Calculated properties

crystal	system	method	remark	standard deviation of the (+2/+1) charge transition level above the VBM across sites [eV]	standard deviation of the (+1/0) charge transition level above the VBM across sites [eV]	standard deviation of the (0/-1) charge transition level above the VBM across sites [eV]	standard deviation of the (+2/0) charge transition level above the VBM across sites [eV]
a-Hf33.33O66.67	Se incorporated on the Hf site	HSE06	this method failed its lab check; a learned potential made the glass	0.32	0.18	0.36	0.18